crystal, symmetry, theory, result
TiO2, "P321, no. 150", r²SCAN, volume of the unit cell 276.2 Å³; number of atoms in the cell 27; volume per atom 10.23 Å³
CaPt3P, "I4mm, no. 107", r²SCAN, unit cell volume (Z = 2) 174.1 Å³
Hf2NiC, "Cmcm, no. 63", MACE-MPA-0 (machine-learned potential), cell volume V (Z = 4) 229.7 Å³; volume per atom 14.36 Å³
MoCo2Zn, Fm-3m, r²SCAN, unit cell volume (Z = 4) 197.3 Å³
Cs2NaLi3As2, "Pm, no. 6", r2SCAN+rVV10, volume of the unit cell (8 atoms) 224.6 Å³; volume per atom 28.07 Å³
LiScTe2, P-3m1, MACE-MPA-0 (machine-learned potential), unit cell volume 103.9 Å³; number of formula units Z 1
BaSbSe3, "P21/c, no. 14", r2SCAN+rVV10, cell volume V (20 atoms) 606.6 Å³
SrCa2Cd3O6, "C2/m, no. 12", HSE, volume of the conventional unit cell (Z = 2) 333.2 Å³
Mg4ZrSiO8, "C2/m, no. 12", SevenNet-l3i5 (machine-learned potential), volume of the conventional unit cell (Z = 2) 311.4 Å³; volume per atom 11.12 Å³
CaNdIn, P63/mmc, r²SCAN, unit cell volume (Z = 2) 184.1 Å³; volume per atom 30.68 Å³
Ag10Zn2AsP, "I4/mmm, no. 139", PET-OMat-S (machine-learned potential), unit cell volume 515.3 Å³; number of formula units Z 2
Cr2GaC, "P63/mmc, no. 194", RPBE, unit cell volume 92.32 Å³; number of atoms in the cell 8
ScNi2Si2, Fmmm, GGA-PBEsol, unit-cell volume 271.2 Å³; number of formula units Z 4
Sn3GeO8, "Pmmm, no. 47", rigid-ion Morse (force field), unit cell volume (12 atoms) 135.8 Å³
NiCd3, "Pm-3m, no. 221", GGA-PBEsol, unit cell volume 68.66 Å³; number of atoms in the cell 4; volume per atom 17.17 Å³
SrYTiB2O7, "R3, no. 146", SevenNet-0 (machine-learned potential), "unit-cell volume (hexagonal axes, 36 atoms) 626.6 Å³"
VIr3, Pm-3m, BLYP, conventional cell volume 58.92 Å³; number of atoms in the cell 4; volume per atom 14.73 Å³
HfRuIrAl, "F-43m, no. 216", GGA-PBEsol, cell volume 240.3 Å³; number of formula units Z 4; volume per atom 15.02 Å³
Nd2(CO3)3, "I213, no. 199", r²SCAN, volume of the unit cell (Z = 4) 827.1 Å³
Sr2TiSnO6, "P4/mmm, no. 123", GGA-PBEsol, cell volume 125.9 Å³; number of atoms in the cell 10
BaGdF5, C2/c, r²SCAN, unit cell volume 430.4 Å³; number of formula units Z 4
NbRuIrMo, "Pmmm, no. 47", SevenNet-l3i5 (machine-learned potential), volume of the unit cell 62.75 Å³; number of atoms in the cell 4; volume per atom 15.69 Å³
CaCuAuSn2, "P-1, no. 2", GGA-PBEsol, conventional cell volume (20 atoms) 445.6 Å³; volume per atom 22.28 Å³
Bi2CoAlO6, "P4/mmm, no. 123", GGA-PBE, volume of the unit cell 109.3 Å³; number of atoms in the cell 10
rock-salt GaN, Fm-3m, GFN1-xTB (tight binding), unit-cell volume 87.80 Å³; number of atoms in the cell 8
Be3AlN3, "R3m, no. 160", r²SCAN, "conventional cell volume (hexagonal axes, Z = 3) 165.1 Å³"
NiAs-type VP, -, optB88-vdW, unit cell volume (4 atoms) 54.39 Å³; volume per atom 13.60 Å³
GeSb2S4, "I-4m2, no. 119", AM05, unit-cell volume 315.4 Å³; number of formula units Z 2
Y3ScPt4Ag4, Cm, GGA-PBEsol, unit-cell volume (24 atoms) 461.7 Å³; volume per atom 19.24 Å³
wurtzite ZnS, "P63mc, no. 186", r2SCAN-L, conventional cell volume 78.68 Å³; number of formula units Z 2
Hf2S3Te, Pm, rev-vdW-DF2, volume of the unit cell 148.5 Å³; number of formula units Z 1; volume per atom 24.75 Å³
Ca2AgZn3, "R-3m, no. 166", r²SCAN, "unit cell volume (hexagonal axes, Z = 3) 362.2 Å³"